{"compound": "InAlPSb", "space_group": "Pmm2", "method": "PET-MAD-S 1.6 (machine-learned potential)", "cell volume [Å³]": 108.9, "number of atoms in the cell": 4, "volume per atom [Å³]": 27.23}
{"compound": "Ca3PbO4", "space_group": "Pm-3m, no. 221", "method": "rSCAN", "volume of the unit cell [Å³]": 119.4, "number of atoms in the cell": 8}
{"compound": "Th7Ge3", "space_group": "P63mc, no. 186", "method": "LDA", "cell volume (Z = 2) [Å³]": 541.4}
{"compound": "rhombohedral ScCuO2", "method": "r2SCAN+D3(BJ)", "unit-cell volume (hexagonal axes) [Å³]": 150.8, "number of formula units Z": 3, "volume per atom [Å³]": 12.57}
{"compound": "Sn2Sc3N4", "space_group": "R-3m, no. 166", "method": "N12", "unit cell volume (hexagonal axes, Z = 3) [Å³]": 424.6}
{"compound": "AlGaAs2", "space_group": "P3m1, no. 156", "method": "GGA-PBEsol", "volume of the unit cell [Å³]": 91.97, "number of formula units Z": 1}
{"compound": "MoH", "space_group": "P63/mmc", "method": "LDA", "volume of the unit cell (Z = 2) [Å³]": 33.94, "volume per atom [Å³]": 8.484}
{"compound": "PdNiY2As2", "space_group": "Pmc21, no. 26", "method": "r²SCAN", "volume of the unit cell (Z = 2) [Å³]": 229.5, "volume per atom [Å³]": 19.13}
{"compound": "Ga5AlZn2Ti4", "space_group": "Cm, no. 8", "method": "r²SCAN", "volume of the conventional unit cell [Å³]": 365.4, "number of formula units Z": 2}
{"compound": "SnSc2N3", "space_group": "P-3m1, no. 164", "method": "PET-OMAD-S (machine-learned potential)", "unit cell volume (Z = 1) [Å³]": 69.61}
{"compound": "Al2Ga4P3As3", "space_group": "P-4m2, no. 115", "method": "r²SCAN", "unit cell volume (12 atoms) [Å³]": 258.5}
{"compound": "ZnNi2Sc2", "space_group": "Immm, no. 71", "method": "GGA-PBEsol", "unit-cell volume (10 atoms) [Å³]": 153.2}